[HSE06] ordered Cd0.5Zn0.5Te (space group P-4m2), substitutional vanadium impurity at the Zn site: (+/0) CTL above the VBM = 0.52 eV, (+/0) CTL below the CBM = 1.29 eV
[r2SCAN] ordered AlP0.6As0.4 (space group R3m), +1.2% biaxial strain in the (0001) plane: lattice parameter a = 3.974 Å, lattice constant c = 47.81 Å, density = 2.878 g cm⁻³, mean NN distance = 2.394 Å, distance from arsenic to the closest atom in its first coordination shell = 2.443 Å, distance from As to its farthest first-shell neighbor = 2.456 Å